First-principles data

orthorhombic Sr3P4 (strontium phosphide) (Fdd2) (at 600 K) was studied in r2SCAN+rVV10, where its median mean free path of heat-carrying phonons equals 23 nm, its κ-weighted median phonon speed equals 2.7 km s⁻¹ and its median τ of heat-carrying phonons equals 7.8 ps.
trigonal Nd2TeS2 (P-3m1) (at 600 K) was studied in r2SCAN+rVV10, where its median mean free path of heat-carrying phonons equals 13 nm, its κ-weighted median phonon speed equals 2.0 km s⁻¹ and its median τ of heat-carrying phonons equals 6.0 ps.
ZnMnF6 (P-31c) (at 600 K) was studied in r2SCAN+U, where its median mean free path of heat-carrying phonons equals 9.7 nm, its κ-weighted median phonon speed equals 2.6 km s⁻¹ and its median τ of heat-carrying phonons equals 3.0 ps.
Within r2SCAN+U+rVV10, CdI2-type VI2 (P-3m1) (at 600 K) is found to have a median mean free path of heat-carrying phonons of 22 nm, a κ-weighted median phonon speed of 1.8 km s⁻¹ and a median τ of heat-carrying phonons of 9.9 ps.
orthorhombic SrCaZnAs2 (strontium calcium zinc arsenide) (Cmc2_1) (at 300 K) was studied in r2SCAN+rVV10, where its median mean free path of heat-carrying phonons equals 22 nm, its κ-weighted median phonon speed equals 2.2 km s⁻¹ and its median τ of heat-carrying phonons equals 8.5 ps.
Within r2SCAN+rVV10, GeTeSe (C2/m) (at 600 K) is found to have a median mean free path of heat-carrying phonons of 4.7 nm, a κ-weighted median phonon speed of 2.0 km s⁻¹ and a median τ of heat-carrying phonons of 1.7 ps.